First-principles data

Formula; Symmetry; Functional; Result
AgZr2Au3; P4/mmm; r²SCAN-L; cell volume (6 atoms) 116.1 Å³
Sc2SnN; P63/mmc; r2SCAN; "volume of the conventional unit cell 135.4 Å³; number of atoms in the cell 8; volume per atom 16.93 Å³"
RbAuC2; P4/mmm; PET-OMat-S+D3(BJ) (machine-learned potential); unit cell volume (4 atoms) 105.3 Å³
LiGaSeS; I2_12_12_1; LDA; cell volume (16 atoms) 331.3 Å³
TiTa3N4; Pm-3m; r2SCAN; "volume of the unit cell 82.96 Å³; number of formula units Z 1"
NbW7; P4/mmm; OFR2; unit cell volume (Z = 1) 127.6 Å³
TaNb6V; Cmmm; r2SCAN; "unit cell volume 282.1 Å³; number of atoms in the cell 16"
Rb2BiTaO6; Fm-3m; HSE06; unit cell volume (Z = 4) 551.6 Å³